## orthorhombic FeCo4Pd5 [Pmmm]
DFT (PBEsol) results
conventional cell volume (10 atoms): 127.8 Å³

## triclinic AgCu2SbO4 [P-1]
r2SCAN+rVV10 results
unit cell volume (Z = 10): 1103 Å³
volume per atom: 13.79 Å³

## monoclinic SbTe2 [C2/m]
PET-OMat-S (machine-learned potential) results
volume of the conventional unit cell (Z = 4): 405.8 Å³
volume per atom: 33.81 Å³

## rhombohedral Cd2Cu5O7 [R3m]
MACE-MPA-0 (machine-learned potential) results
volume of the conventional unit cell (hexagonal axes): 544.6 Å³
number of formula units Z: 3

## KRh2P2 [I4/mmm]
r2SCAN+D3(BJ)-ATM results
unit cell volume: 195.7 Å³
number of atoms in the cell: 10
volume per atom: 19.57 Å³

## monoclinic IrAg2Co3 [P2/m]
SevenNet-l3i5 (machine-learned potential) results
unit-cell volume: 83.42 Å³
number of atoms in the cell: 6

## tetragonal MgScGaC2 [P-4m2]
DFT-LDA results
cell volume: 69.56 Å³
number of atoms in the cell: 5

## tetragonal CaZnSe2 [I-42d]
WC results
volume of the unit cell (16 atoms): 399.8 Å³